Calculated properties

According to DFT (PBEsol), NpFe2Si2 [I4/mmm, No. 139] ((001)-plane biaxial strain: +3%) has a mean atomic volume of 15 Å³/atom.